{"compound": "cubic Laves phase NbCr₂", "method": "DFT-PBE", "unit cell volume [Å³]": 335.0, "number of formula units Z": 8, "volume per atom [Å³]": 13.96}
{"compound": "face-centered cubic Ar", "method": "rVV10", "cell volume [Å³]": 134.7, "number of atoms in the cell": 4}
{"compound": "Fr₂CrI₆", "space_group": "Fm3̄m, No. 225", "method": "r2SCAN+U+rVV10", "conventional cell volume (36 atoms) [Å³]": 1485, "volume per atom [Å³]": 41.26}
{"compound": "LaPtSn", "space_group": "F4̄3m, No. 216", "method": "DFT-r2SCAN", "cell volume V [Å³]": 323.5, "number of atoms in the cell": 12}
{"compound": "LaRhH₆", "space_group": "R3̄m, No. 166", "method": "DFT (LDA)", "unit cell volume (hexagonal axes, Z = 3) [Å³]": 206.8}
{"compound": "zinc-blende SiGe", "method": "optB88-vdW", "unit cell volume [Å³]": 177.4, "number of formula units Z": 4}
{"compound": "HfO(TeO₃)", "space_group": "P2₁/c, No. 14", "method": "r2SCAN+rVV10", "conventional cell volume (Z = 4) [Å³]": 306.2}
{"compound": "Li3Pt4Al", "space_group": "Im-3m", "method": "DFT-r2SCAN", "unit cell volume (16 atoms) [Å³]": 206.2}
{"compound": "Na₄Mg₅Se₅Cl₄", "space_group": "Pmn2₁, No. 31", "method": "DFT-PBEsol", "unit cell volume (36 atoms) [Å³]": 936.4}
{"compound": "TiNbCr₄", "space_group": "F4̄3m, No. 216", "method": "DFT-PBEsol", "cell volume V (Z = 4) [Å³]": 317.6}
{"compound": "double perovskite Rb₂AgSbCl₆", "method": "DFT-r2SCAN", "cell volume V [Å³]": 1195, "number of formula units Z": 4}
{"compound": "Li2GeF6", "space_group": "P321", "method": "DFT-r2SCAN", "unit cell volume [Å³]": 277.1, "number of formula units Z": 3, "volume per atom [Å³]": 10.26}